Simulation summary

compound  symmetry  functional  result
Y3Pt2Ga9  Immm  r2SCAN+rVV10  modulus of rigidity 63 GPa; elastic modulus 156 GPa
Cu2MgSbS4  I-42m  r2SCAN  modulus of rigidity 8.1 GPa; elastic modulus 23.4 GPa; Poisson's ratio ν 0.44; mass per unit volume 3.91 g/cm^3; inverse volume compressibility 66.0 GPa; universal elastic anisotropy (AU) 4.0
YCuZnP2  P3m1  r2SCAN  modulus of rigidity 53.7 GPa; elastic modulus 136 GPa; Poisson's ratio ν 0.27; mass per unit volume 5.25 g/cm^3; inverse volume compressibility 98.6 GPa; universal elastic anisotropy (AU) 0.77
NbIrCuAl  F-43m  r2SCAN  modulus of rigidity 38.8 GPa; elastic modulus 110 GPa; Poisson's ratio ν 0.41; mass per unit volume 10.7 g/cm^3; inverse volume compressibility 213 GPa; universal elastic anisotropy (AU) 9.8
NSe2  P1  r2SCAN+rVV10  modulus of rigidity 3.1 GPa; elastic modulus 7.9 GPa; Poisson's ratio ν 0.28; mass per unit volume 3.40 g/cm^3; inverse volume compressibility 5.0 GPa; universal elastic anisotropy (AU) 8.7
Lu3PdAl3Ge2  P-62m  r2SCAN+rVV10  modulus of rigidity 68 GPa; elastic modulus 168 GPa
Zr3Pt3ZnIn2  Amm2  r2SCAN  modulus of rigidity 64.8 GPa; elastic modulus 170 GPa; Poisson's ratio ν 0.31; mass per unit volume 11.3 g/cm^3; inverse volume compressibility 148 GPa; universal elastic anisotropy (AU) 0.30
V4InAlN2  P-6m2  r2SCAN  modulus of rigidity 113 GPa; elastic modulus 275 GPa; Poisson's ratio ν 0.21; mass per unit volume 6.22 g/cm^3; inverse volume compressibility 161 GPa; universal elastic anisotropy (AU) 0.05
calcium telluride  P6_3/mmc  r2SCAN  modulus of rigidity 25 GPa; elastic modulus 63 GPa
MnFe3  Pm-3m  r2SCAN  modulus of rigidity 85 GPa; elastic modulus 216 GPa
La3RuAl3Si2  P-62m  r2SCAN  modulus of rigidity 45.1 GPa; elastic modulus 113 GPa; Poisson's ratio ν 0.26; mass per unit volume 5.47 g/cm^3; inverse volume compressibility 74.7 GPa; universal elastic anisotropy (AU) 1.4
Tm6FeSb2  P-62m  r2SCAN+rVV10  modulus of rigidity 41.5 GPa; elastic modulus 104 GPa; Poisson's ratio ν 0.25; mass per unit volume 9.55 g/cm^3; inverse volume compressibility 68.2 GPa; universal elastic anisotropy (AU) 0.36